Calculated properties

| crystal | symmetry | theory | result |
|---|---|---|---|
| Sb₂Se₃ | #62 | PBE+D3 | volume of the unit cell 554.7 Å³; number of atoms in the cell 20 |
| SnSi₇ | #25 | DFT-LDA | volume of the unit cell 167.7 Å³; number of formula units Z 1; volume per atom 20.97 Å³ |